Calculations on holes in half-Heusler LiInSn (space group F-43m) with r2SCAN+SOC (remark: The undoped crystal's own electrons and holes change the coefficient by 10 μV/K or more up to 10²⁰ per cm³ at 300 K, up to 10²⁰ at 600 K and up to 10²⁰ at 900 K, and the second set's often at heavier doping and lower temperature too. Those values, of which some even have their sign reversed, hang on the overlap, and on giving electrons and holes the same relaxation time. r2SCAN can close a real gap. HSE06 gives these bands no gap) yield a Seebeck coefficient at 300 K (doping 1e+18 per cm³) of -20 μV/K, a Seebeck coefficient at 300 K (doping 1e+19 per cm³) of -18 μV/K, a Seebeck coefficient at 300 K (doping 1e+20 per cm³) of 0 μV/K and a Seebeck coefficient at 300 K (doping 1e+21 per cm³) of 19 μV/K.

With r2SCAN+SOC, we obtain for holes in orthorhombic TiPdGe (space group Pnma, orthorhombic) (remark: The undoped crystal's own electrons and holes change the coefficient by 10 μV/K or more up to 10²⁰ per cm³ at 300 K, up to 10²¹ at 600 K and up to 10²¹ at 900 K, and the second set's often at heavier doping and lower temperature too. Those values hang on the overlap, and on giving electrons and holes the same relaxation time. HSE06 gives these bands no gap) a Seebeck coefficient at 300 K (doping 1e+18 per cm³) of 21 μV/K, a Seebeck coefficient at 300 K (doping 1e+19 per cm³) of 24 μV/K, a Seebeck coefficient at 300 K (doping 1e+20 per cm³) of 51 μV/K and a Seebeck coefficient at 300 K (doping 1e+21 per cm³) of 70 μV/K.

With HSE06+SOC, we obtain for holes in monoclinic Ba₃MoO₆ (space group C2/m, monoclinic) a Seebeck coefficient at 300 K (doping 1e+18 per cm³) of 575 μV/K, a Seebeck coefficient at 300 K (doping 1e+19 per cm³) of 378 μV/K, a Seebeck coefficient at 300 K (doping 1e+20 per cm³) of 190 μV/K and a Seebeck coefficient at 300 K (doping 1e+21 per cm³) of 73 μV/K.

With HSE06+SOC, we obtain for electrons in cubic Si₃As₄ (space group P4̄3m, cubic) a Seebeck coefficient at 300 K (doping 1e+18 per cm³) of -444 μV/K, a Seebeck coefficient at 300 K (doping 1e+19 per cm³) of -253 μV/K, a Seebeck coefficient at 300 K (doping 1e+20 per cm³) of -101 μV/K and a Seebeck coefficient at 300 K (doping 1e+21 per cm³) of -24 μV/K.

With HSE06+SOC, we obtain for electrons in K6MgO4 (space group P63mc) a Seebeck coefficient at 300 K (doping 1e+18 per cm³) of -418 μV/K, a Seebeck coefficient at 300 K (doping 1e+19 per cm³) of -226 μV/K, a Seebeck coefficient at 300 K (doping 1e+20 per cm³) of -77 μV/K and a Seebeck coefficient at 300 K (doping 1e+21 per cm³) of -16 μV/K.

Calculations on electrons in monoclinic Te₂O₅ (space group P2₁, monoclinic) with r2SCAN+SOC yield a Seebeck coefficient at 300 K (doping 1e+18 per cm³) of -544 μV/K, a Seebeck coefficient at 300 K (doping 1e+19 per cm³) of -348 μV/K, a Seebeck coefficient at 300 K (doping 1e+20 per cm³) of -166 μV/K and a Seebeck coefficient at 300 K (doping 1e+21 per cm³) of -39 μV/K.

Calculations on holes in rhombohedral KLaO₂ (space group R3̄m, rhombohedral) with r2SCAN+SOC yield a Seebeck coefficient at 300 K (doping 1e+18 per cm³) of 709 μV/K, a Seebeck coefficient at 300 K (doping 1e+19 per cm³) of 512 μV/K, a Seebeck coefficient at 300 K (doping 1e+20 per cm³) of 319 μV/K and a Seebeck coefficient at 300 K (doping 1e+21 per cm³) of 158 μV/K.

Calculations on holes in monoclinic YTaO₄ (space group P2₁/c, monoclinic) with HSE06+SOC yield a Seebeck coefficient at 300 K (doping 1e+18 per cm³) of 702 μV/K, a Seebeck coefficient at 300 K (doping 1e+19 per cm³) of 504 μV/K, a Seebeck coefficient at 300 K (doping 1e+20 per cm³) of 310 μV/K and a Seebeck coefficient at 300 K (doping 1e+21 per cm³) of 143 μV/K.

With HSE06+SOC, we obtain for holes in orthorhombic MgZn₂S₃ (space group Cmc2₁, orthorhombic) a Seebeck coefficient at 300 K (doping 1e+18 per cm³) of 583 μV/K, a Seebeck coefficient at 300 K (doping 1e+19 per cm³) of 386 μV/K, a Seebeck coefficient at 300 K (doping 1e+20 per cm³) of 204 μV/K and a Seebeck coefficient at 300 K (doping 1e+21 per cm³) of 77 μV/K.

With r2SCAN+SOC, we obtain for electrons in orthorhombic Bi₂WO₆ (space group Aea2, orthorhombic) a Seebeck coefficient at 300 K (doping 1e+18 per cm³) of -552 μV/K, a Seebeck coefficient at 300 K (doping 1e+19 per cm³) of -355 μV/K, a Seebeck coefficient at 300 K (doping 1e+20 per cm³) of -167 μV/K and a Seebeck coefficient at 300 K (doping 1e+21 per cm³) of -37 μV/K.

With r2SCAN+SOC, we obtain for holes in CuAu-ordered CuInTe₂ (remark: The undoped crystal's own electrons and holes change the coefficient by 10 μV/K or more up to 10¹⁸ per cm³ at 300 K, up to 10¹⁹ at 600 K and up to 10²⁰ at 900 K, and the second set's often at heavier doping and lower temperature too. Those values, of which some even have their sign reversed, hang on the gap, and on giving electrons and holes the same relaxation time. r2SCAN usually makes a gap too narrow. HSE06 gives these bands a gap of 0.63 eV) a Seebeck coefficient at 300 K (doping 1e+18 per cm³) of 409 μV/K, a Seebeck coefficient at 300 K (doping 1e+19 per cm³) of 250 μV/K, a Seebeck coefficient at 300 K (doping 1e+20 per cm³) of 96 μV/K and a Seebeck coefficient at 300 K (doping 1e+21 per cm³) of 33 μV/K.

With HSE06+SOC, we obtain for electrons in HfZrO₄ (space group I4₁md, tetragonal) a Seebeck coefficient at 300 K (doping 1e+18 per cm³) of -685 μV/K, a Seebeck coefficient at 300 K (doping 1e+19 per cm³) of -488 μV/K, a Seebeck coefficient at 300 K (doping 1e+20 per cm³) of -296 μV/K and a Seebeck coefficient at 300 K (doping 1e+21 per cm³) of -130 μV/K.

With r2SCAN+SOC, we obtain for electrons in rhombohedral SmCuO₂ (space group R3̄m, rhombohedral) a Seebeck coefficient at 300 K (doping 1e+18 per cm³) of -547 μV/K, a Seebeck coefficient at 300 K (doping 1e+19 per cm³) of -350 μV/K, a Seebeck coefficient at 300 K (doping 1e+20 per cm³) of -165 μV/K and a Seebeck coefficient at 300 K (doping 1e+21 per cm³) of -47 μV/K.

Calculations on electrons in Cs2Li2TiO4 (space group P-1) with HSE06+SOC yield a Seebeck coefficient at 300 K (doping 1e+18 per cm³) of -422 μV/K, a Seebeck coefficient at 300 K (doping 1e+19 per cm³) of -230 μV/K and a Seebeck coefficient at 300 K (doping 1e+20 per cm³) of -80 μV/K.

Calculations on holes in hexagonal Bi(CO₃)F (space group P6̄2m, hexagonal) with r2SCAN+SOC yield a Seebeck coefficient at 300 K (doping 1e+18 per cm³) of 773 μV/K, a Seebeck coefficient at 300 K (doping 1e+19 per cm³) of 574 μV/K, a Seebeck coefficient at 300 K (doping 1e+20 per cm³) of 376 μV/K and a Seebeck coefficient at 300 K (doping 1e+21 per cm³) of 177 μV/K.

Calculations on electrons in monoclinic Ba₂BiSbO₆ with r2SCAN+SOC yield a Seebeck coefficient at 300 K (doping 1e+18 per cm³) of -444 μV/K, a Seebeck coefficient at 300 K (doping 1e+19 per cm³) of -254 μV/K, a Seebeck coefficient at 300 K (doping 1e+20 per cm³) of -114 μV/K and a Seebeck coefficient at 300 K (doping 1e+21 per cm³) of -40 μV/K.